{"formula": "Mg2Pt5ZnSi2", "sg": "P4/mbm", "xc": "r2SCAN", "E above hull [meV per atom]": 99, "energy of cohesion [eV/atom]": 4.96, "Fermi-level density of states [per eV per atom]": 0.41, "unrenormalized Sommerfeld coefficient γ_0 [mJ/(mol K²)]": 9.6, "theoretical density [g/cm^3]": 12.36, "formation enthalpy with spin-orbit coupling [eV/atom]": -0.672}
{"formula": "hexagonal Ba₂PdNiSb₂", "sg": "#187", "xc": "PBEsol+DMFT", "Sommerfeld coefficient γ [mJ/(mol K²)]": 37.212}
{"formula": "BiInO4", "sg": "Cmmm", "xc": "r2SCAN", "E above hull [meV per atom]": 27, "energy of cohesion [eV/atom]": 3.97, "Fermi-level density of states [per eV per atom]": 0.014, "unrenormalized Sommerfeld coefficient γ_0 [mJ/(mol K²)]": 0.18, "theoretical density [g/cm^3]": 8.03, "formation enthalpy with spin-orbit coupling [eV/atom]": -1.220}
{"formula": "orthorhombic WMoRhPt", "sg": "#47", "xc": "PET-OMAD-S (machine-learned potential)", "minimum optical phonon frequency ω_min at the Γ point (imaginary modes negative) [cm^-1]": 106.3, "average linear thermal expansion coefficient at 300 K [×10⁻⁶ K⁻¹]": 8.011, "Grüneisen coefficient at a temperature of 300 K": 2.518, "isobaric heat capacity C_p at T = 300 K [J/(mol K)]": 96.76, "S(298.15 K) [J/(mol K)]": 136.32}